Within DFT (PBEsol), monoclinic WV3O8 [C2/m] is found to have a unit cell volume of 242.8 Å³ and a number of atoms in the cell of 24. hexagonal MoMnCo6 [P-6m2] was studied in hybrid DFT (HSE06) (remark: doubtful), where its unit cell volume equals 104.7 Å³ and its number of formula units Z equals 1. monoclinic Ga3AlP2As2 [Cm] was studied in DFT (PBEsol), where its unit-cell volume equals 342.9 Å³, its number of atoms in the cell equals 16 and its volume per atom equals 21.43 Å³. Within DFT (r2SCAN), Hf4O5 [I4/m] is found to have a unit cell volume of 211.8 Å³, a number of atoms in the cell of 18 and a volume per atom of 11.77 Å³. Within DFT (PBEsol), orthorhombic Ca2CoO3 [Immm] is found to have a conventional cell volume of 141.9 Å³ and a number of formula units Z of 2. Within PET-OMat-S+D3(BJ) (machine-learned potential), rhombohedral Ga6N5P [R3] is found to have a volume of the unit cell (hexagonal axes) of 459.8 Å³, a number of formula units Z of 3 and a volume per atom of 12.77 Å³. monoclinic La2ScLuO6 [Pm] was studied in DFT (PBE), where its cell volume (10 atoms) equals 166.8 Å³. antiperovskite Ca3SbN was studied in DFT (r2SCAN), where its volume of the unit cell (Z = 1) equals 113.8 Å³ and its volume per atom equals 22.77 Å³.